Simulation summary

1. rhombohedral Zr₂TiVN₄ (space group R-3m, #166): DFT (r2SCAN) unit-cell volume (hexagonal axes, 24 atoms) 258.5 Å³, volume per atom 10.77 Å³
2. triclinic Th₂Ir₂Pt₄Ga (space group P-1, #2): DFT (r2SCAN) volume of the unit cell (Z = 1) 167.9 Å³, volume per atom 18.66 Å³